First-principles data

ordered Ag2CdSn0.5Ge0.5S4 (space group Pm) / HSE06 hybrid DFT / conventional cell volume: 384.6 Å³ / number of atoms in the cell: 16 / volume per atom: 24.04 Å³
La3As2Bi (space group P-3m1) / HSE06 hybrid DFT / conventional cell volume (Z = 1): 190.0 Å³
Hf3LiS6 (space group P-3m1) / r2SCAN+rVV10 / conventional cell volume: 201.9 Å³ / number of atoms in the cell: 10
IrV5 (space group Cmmm) / r2SCAN meta-GGA / conventional cell volume: 158.9 Å³ / number of atoms in the cell: 12